DFT results

Within HSE06 hybrid DFT, Zn4S2SeTe in Aem2 is found to have a unit cell volume of 728.7 Å³ and a number of atoms in the cell of 32.
NbAg4 in R-3m was studied in r2SCAN meta-GGA, where its unit cell volume (hexagonal axes) equals 260.8 Å³ and its number of atoms in the cell equals 15.
LiPt6Be in R-3 was studied in r2SCAN meta-GGA, where its unit cell volume (hexagonal axes) equals 345.6 Å³ and its number of formula units Z equals 3.
CrOs3 in Pmmn was studied in HSE06 hybrid DFT, where its unit cell volume (Z = 2) equals 105.7 Å³.
AlIn in P4/mmm was studied in DFT (PBE), where its unit cell volume equals 44.66 Å³ and its number of formula units Z equals 1.
Within DFT (PBEsol), CuLaScO4 in I4mm is found to have a unit cell volume of 167.2 Å³ and a number of formula units Z of 2.
In2O3 in P-4m2 was studied in AM05+U, where its unit cell volume (Z = 1) equals 70.92 Å³.
Within PET-OMat-S (machine-learned potential), Ba2ZnBi2 in Ibam is found to have a unit cell volume of 780.9 Å³, a number of formula units Z of 4 and a volume per atom of 39.05 Å³.
Within DFT (PBE), Pb2TiTaO6 in P4/mmm is found to have a unit cell volume of 131.3 Å³, a number of atoms in the cell of 10 and a volume per atom of 13.13 Å³.
Within DFT (PBEsol), AuZnPt4 in Pm is found to have a unit cell volume of 90.68 Å³, a number of atoms in the cell of 6 and a volume per atom of 15.11 Å³.
Within MACE-MPA-0 (machine-learned potential), MgGa2O4 in Cmcm is found to have a unit cell volume of 271.7 Å³ and a number of formula units Z of 4.
Within PET-OMat-S (machine-learned potential), antifluorite Rb2S in Fm-3m is found to have a unit cell volume (12 atoms) of 481.2 Å³ and a volume per atom of 40.10 Å³.
Ru5Au in P4/mmm was studied in PET-OMat-S (machine-learned potential), where its unit cell volume equals 87.00 Å³, its number of formula units Z equals 1 and its volume per atom equals 14.50 Å³.
YAgZn in P-6m2 was studied in PET-OMAD-S (machine-learned potential), where its unit cell volume equals 60.64 Å³ and its number of formula units Z equals 1.
Ba4Bi3F4 in I4/mmm was studied in r²SCAN+rVV10, where its unit cell volume (Z = 2) equals 638.2 Å³ and its volume per atom equals 29.01 Å³.
Within PET-MAD-S 1.6+D3(BJ) (machine-learned potential), tetragonal LiYF4 is found to have a unit cell volume of 282.8 Å³ and a number of formula units Z of 4.
Within MACE-MPA-0 (machine-learned potential), MnCd3Se4 in P-42m is found to have a unit cell volume (8 atoms) of 232.9 Å³ and a volume per atom of 29.11 Å³.
Within r2SCAN meta-GGA, AgCu2MnSe4 in I-42m is found to have a unit cell volume of 356.6 Å³ and a number of formula units Z of 2.
Sn5Ge10Pb in P3m1 was studied in DFT (PBEsol), where its unit cell volume (16 atoms) equals 439.0 Å³.
Within r2SCAN meta-GGA, Pb2ZrSnO6 in Pmm2 is found to have a unit cell volume of 141.7 Å³, a number of formula units Z of 1 and a volume per atom of 14.17 Å³.
CaFeScO4 in P21/c was studied in r²SCAN+U, where its unit cell volume equals 628.3 Å³ and its number of atoms in the cell equals 56.
Within r2SCAN meta-GGA, InAl4PAs4 in Cm is found to have a unit cell volume of 467.4 Å³ and a number of atoms in the cell of 20.
ThIrSi3 in I4mm was studied in r2SCAN meta-GGA, where its unit cell volume (Z = 2) equals 177.1 Å³.
C12H24N2O2 in P21/c was studied in r²SCAN+rVV10, where its unit cell volume (80 atoms) equals 586.4 Å³.
CoPd2Ni in Pmm2 was studied in EAM (force field), where its unit cell volume equals 52.61 Å³ and its number of atoms in the cell equals 4.
Within PET-OMat-S (machine-learned potential), SnPbTe2 in R-3m is found to have a unit cell volume (hexagonal axes, 12 atoms) of 410.7 Å³.
Sc7MoBr12 in R-3 was studied in r²SCAN+rVV10, where its unit cell volume (hexagonal axes) equals 1623 Å³ and its number of atoms in the cell equals 60.
AuCuV2S4 in P-6m2 was studied in DFT (PBE), where its unit cell volume (8 atoms) equals 133.4 Å³.
BaMg2PbSn in P4/nmm was studied in r²SCAN+rVV10, where its unit cell volume (Z = 2) equals 293.6 Å³ and its volume per atom equals 29.36 Å³.
Within MACE-MPA-0 (machine-learned potential), Ga2AsBi in R3m is found to have a unit cell volume (hexagonal axes, 12 atoms) of 342.1 Å³.
TiSiO4 in C2 was studied in DFT (PBEsol), where its unit cell volume equals 493.6 Å³ and its number of formula units Z equals 4.
Within r2SCAN meta-GGA, MgCoAlO4 in Imma is found to have a unit cell volume of 263.8 Å³ and a number of formula units Z of 4.